orthorhombic zinc tantalate in Pbcn, interstitial H (Hᵢ)
functional: r2SCAN with HSE06 band edges
remark: further charges may be stable
(+/-) CTL above the VBM: 4.52 eV
(+/-) CTL below the CBM: 0.13 eV

tetragonal Br4 Cs2 I2 Pd1 in I4/mmm, electron transport
functional: HSE06 + SOC
Seebeck coefficient at 600 K and a carrier concentration of 1e+18 cm⁻³: -555 uV/K
Seebeck coefficient at 600 K and a carrier concentration of 1e+19 cm⁻³: -360 uV/K
Seebeck coefficient at 600 K and a carrier concentration of 1e+20 cm⁻³: -184 uV/K
Seebeck coefficient at 600 K and a carrier concentration of 1e+21 cm⁻³: -49 uV/K

SnO in Pmn21, +3.6% shear strain between [100] and [001]
functional: DD-RSH-CAM
computed minimum direct energy gap: 3.034 eV
lab value: unstrained SnO (P4/nmm): smallest direct gap = 2.27 eV

monoclinic C₅H₈Se₃ in C2/c
functional: HSE06+D3
mean first-shell distance at the Se site: 1.887 Å

Ti9B4C7 in R-3m, dilute Cu solute
functional: r2SCAN meta-GGA
copper heat of solution: 1.79 eV
enthalpy of solution of Cu at saturation: 1.79 eV
relaxation volume of the Cu solute: 9.4 Å^3
heat of solution at saturation minus that from the element: 0.00 eV

monoclinic N6 Sr5 Ti2 in C2/c, antisite Ti on the Sr sublattice (Ti_Sr), Wyck. 8f, x/a = 0.16, y/b = 0.38, z/c = 0.72
functional: HSE06 hybrid DFT
remark: further charges may be stable
(2+/+) CTL above the VBM: 1.83 eV
(2+/+) CTL below the CBM: 0.76 eV
(+/0) CTL above the VBM: 2.35 eV
(+/0) CTL below the CBM: 0.24 eV

glassy S-Sb (43 at.% Sb, balance S)
functional: r2SCAN+rVV10
remark: a learned potential made the glass
ρ: 4.193 g/cm3
Young's modulus (Y): 19.643 GPa
average atomic coordination: 2.497
average bond length: 2.521 Å
ΔEf: -0.190 eV atom⁻¹

tetragonal Ce1 F8 Hg2 in I4̄2m
functional: r2SCAN shifted to the HSE06 gap
absorption threshold for vertical transitions at α = 1 μm⁻¹: 3.73 eV
computed absorption onset relative to the band gap: 0.05 eV
absorption threshold for vertical transitions at α = 10 μm⁻¹: 3.92 eV
direct optical absorption coefficient α at λ = 589 nm: 0.00 per μm
maximum theoretical PV efficiency for a 0.5-micrometer-thick absorber (direct absorption only): 0.5 %